DFT results

1. SrNiSi3 (I4mm): r2SCAN bulk modulus 97 GPa
2. C21H34O4SSi (P1): r²SCAN+rVV10 mean Bader basin volume (H) 6.7 Å³, mean Bader basin volume (Si) 4.1 Å³, mean Bader basin volume (C) 10.0 Å³, mean Bader basin volume (O) 16.4 Å³, mean Bader basin volume (S) 7.0 Å³
3. VPd5Au4 (P4/mmm): r2SCAN sizes of spin moments (with spin-orbit coupling, V) 1.64 μB
4. CrNiCo4Al2 (R-3m): HSE06 density of states within about 0.2 eV of the Fermi level 0.300 states/eV per atom, spin polarisation near the Fermi level 25.58 %, largest spin moment on one atom 3.227 μB
5. RbNaTl4 (P6/mmm): r2SCAN interband ε2 (3 eV) 7.5, interband ε2 (5 eV) 3.8
6. Cs3Tl2PuO6 (C2/m): r2SCAN magnetic moment 0.08 μB per atom
7. La2Ir2Cu (Immm): r2SCAN wavelength (dip in reflectance) 530 nm, reflectance (dip in reflectance) 47 %
8. Mg4In3 (P63/m), Pb-for-Mg substitution (next to 9 In and 3 Mg), 1 out of 16: HSE06 density of states within about 0.4 eV of the Fermi level 0.393 states/eV per atom
9. Ba4Ti3O10 (Fmm2): r2SCAN (remark: signs depend on the cell's orientation) second-harmonic coefficient (d33) 12.9 pm/V, second-harmonic coefficient (d32) 6.56 pm/V, second-harmonic coefficient (d31) 2.91 pm/V
10. Sr2NBr (R-3m), holes: r²SCAN+SOC (remark: The holes are so heavy that they may hop rather than move in bands, which the calculation assumes) highest power factor over relaxation time (300 K) 15 ×10¹⁰ W/(m K² s), highest power factor over relaxation time (600 K) 22 ×10¹⁰ W/(m K² s), highest power factor over relaxation time (900 K) 25 ×10¹⁰ W/(m K² s)
11. a-HfO2 covered by crystalline Mo3W, with 7 interfacial O atoms per nm²: r²SCAN with HSE06 band edges (remark: a learned potential made the glass; doubtful) hole barrier 3.586 eV
12. BaLa2In2O7 (P42/mnm), F-for-O substitution, 8j position, fractional coordinates 0.31, 0.31, 0.29, at the defect's most favourable allowed chemical potentials: r²SCAN with HSE06 band edges formation energy with Fermi level in mid gap 0.09 eV
13. FrLaMnTe3 (Cmcm): r²SCAN+rVV10 band centre from the valence band top (filled shells, Te 5s) -9.97 eV, electrons per atom (filled shells, Te 5p) 4.8, band centre from the valence band top (filled shells, Te 5p) -1.44 eV
14. Al5PSb4 (I-4), (001) biaxial strain, ε = -1.2%: r2SCAN lattice constant a 9.420 Å, lattice constant c 6.104 Å, density 4.003 g/cm³, mean distance to the nearest neighbour 2.521 Å, shortest distance from Al to its first shell of neighbours 2.393 Å, longest distance from Al to its first shell of neighbours 2.669 Å
15. Rb3KTe2 (P-4m2): r²SCAN+rVV10 volume 49.3 Å³ per atom
16. Cu3ZnW4O16 (P1): r²SCAN+U computed band gap with spin-orbit coupling 1.98 eV
17. a-Al2O3, As-for-O substitution, mean value for the sites sampled: HSE06 (remark: this method failed its lab check; a learned potential made the glass) transition level above valence band (+1/0) 3.08 eV, transition level below conduction band (+1/0) 2.38 eV, transition level above valence band (0/-1) 3.27 eV, transition level below conduction band (0/-1) 2.20 eV, transition level above valence band (+1/-1) 3.17 eV, transition level below conduction band (+1/-1) 2.29 eV
18. SrCaCdP2 (Cmc21): r²SCAN+rVV10 rms displacement along one axis at 0 K (Sr) 0.046 Å, rms displacement along one axis at 0 K (Ca) 0.051 Å, rms displacement along one axis at 0 K (Cd) 0.041 Å, rms displacement along one axis at 0 K (P) 0.052 Å
19. Zr5TiZn6 (Cmmm): r2SCAN shear modulus 51.4 GPa, Young's modulus 134 GPa, Poisson ratio 0.30, density 6.95 g/cm³, hydrostatic bulk modulus 112 GPa, universal anisotropy index 1.6
20. AcCu2Al3 (P6/mmm): r2SCAN formation energy -0.41 eV per atom
21. HoRu2Si2 (I4/mmm): anisotropic Eliashberg theory in r²SCAN superconducting temperature by anisotropic Eliashberg theory in r2SCAN, with any correction for spin-orbit coupling 0.0 K
22. Ta2NbWGe2Si6 (I4mm): HSE06 volume 14.6 Å³ per atom
23. Hf5BN4 (I4/m): r2SCAN mean linear thermal expansion (1000 K) 7.9 ppm/K, mean linear thermal expansion (1300 K) 8.0 ppm/K
24. ZrTa (P4/nmm): r2SCAN plasma frequency 5.53 eV, rms Fermi velocity 4.38 ×10⁵ m/s, resistivity times mean free path 7.37 ×10⁻¹⁶ Ω m², lowest plasma frequency 4.35 eV, highest plasma frequency 6.03 eV, resistivity times mean free path along best axis 6.12 ×10⁻¹⁶ Ω m²